Computed values

We ran AMSET without the carriers' screening of phonons (r²SCAN's bands fitted to HSE06's, with spin-orbit coupling) on Sn3As4 in P-43m (temperature: 900, bands: hse06, carriers: holes, doping: 19) and found that its S (AMSET, p = 10¹⁹ cm⁻³, T = 900 K) is 542 uV/K, its p-type PF_max (AMSET, 900 K) is 95.2 μW/(cm K²), its doping-optimised p-type AMSET power factor along the most favourable axis at 900 K is 95.2 μW/(cm K²), its ratio of the maximum p-type power factor along the best axis to the worst-axis power factor at the same carrier concentration (AMSET, 900 K) is 1.0 and its ZT_max (p-type, T = 900 K, κph assumed) is 3.23.